Computed values

r²SCAN+rVV10 predicts that LaB6(111) covered by Be(0001) has a work of separation of 2.30 J/m², a work of adhesion (at most twice the metal's surface energy) of 2.30 J/m², a contact angle of 81 degrees and a spacing of 1.67 Å.